First-principles data

DFT-r2SCAN gives CaZnAsF (P4/nmm, tetragonal) a mean on site force constant (Ca) of 84 N/m, a mean on site force constant (Zn) of 83 N/m, a mean on site force constant (As) of 119 N/m and a mean on site force constant (F) of 79 N/m.
r2SCAN+rVV10 gives the (110) surface of Al2TeS2 (I41md) (ending in S over Al, from the bulk band edges) a surface ionization energy of 5.73 eV.
DFT-r2SCAN gives KCaRhH6 (F-43m) an elastic constant (C11) of 73.7 GPa, an elastic constant (C12) of 21.9 GPa and an elastic constant (C44) of 19.5 GPa.
r2SCAN+rVV10 gives C4H14Cl2N2 (P21/c, monoclinic) an electron mass (at 23° from the normal to the bc plane) of 0.78 m_e, an electron mass (along [10−1]) of 1.2 m_e and an electron mass (along b) of 2.0 m_e.
DFT-r2SCAN gives SrCuSn6 (P4/mmm) a states at Fermi level with spin-orbit coupling of 0.45 per eV per atom.
DFT-r2SCAN predicts that CaRu6P4 (P-6m2) has an elastic constant (C11) of 390 GPa, an elastic constant (C12) of 146 GPa, an elastic constant (C13) of 182 GPa, an elastic constant (C33) of 329 GPa and an elastic constant (C44) of 114 GPa.
DFT-r2SCAN gives Sr2PbSnO6 (P21/c, monoclinic) a volume of 14.0 Å³/atom.
DFT-r2SCAN gives FeRhPtGa (I-4m2, tetragonal) a nearest neighbours (Fe–Pt) of 2.65 Å, a nearest neighbours (Fe–Rh) of 2.65 Å and a nearest neighbours (Rh–Ga) of 2.65 Å.